According to HSE, MgGeSbAs in P-4, tetragonal (superlattice with a 2 + 2 repeat) has an electron band mass of 0.10 m0.
According to r2SCAN with HSE06 band edges, N on Se's site in chalcopyrite CuBSe2 in I-42d has a (0/−) charge transition level above the VBM of 0.07 eV and a (0/−) charge transition level below the CBM of 2.33 eV.
According to r²SCAN, Ca2InTaO6 in C2/m, monoclinic has an electron band mass of 0.66 m0.
According to mTASK, the (110) TiV2Ru surface in F-43m, cubic (film thickness 4.2 Å) has a WF of 3.79 eV.
According to r2SCAN+rVV10, Cs2Ag2ThSe4 in C2/m (at 300 K) has a median group speed of heat-carrying modes in the direction of poorest heat conduction of 1.0 km/s and a median lifetime of phonons carrying heat along the worst-conducting direction of 16 ps.
At the GGA-PBEsol level, Cs2ZnSnTe4 in I-42m shows a calculated energy band gap of 0.71 eV.
According to HSE, a germanium dopant on a silicon site neighboring a magnesium dopant on a silicon site (Ge_Si–Mg_Si) in beta-silicon nitride (remark: Ge_Si–Mg_Si(-4) has rearranged away from the named sites; some electrons of Ge_Si–Mg_Si(-4) may be the host's own; Ge_Si–Mg_Si(-4) may not be converged) has a complex binding energy (Ge_Si′′ + Mg_Si′′ → (Ge_Si–Mg_Si)′′′′, energy released on pairing) of -1.33 eV.
At the r²SCAN level, Ni3Cu3Zn2B in P-62m, hexagonal shows a resistivity–mean free path product along the worst axis of 13.0 ×10⁻¹⁶ Ω m².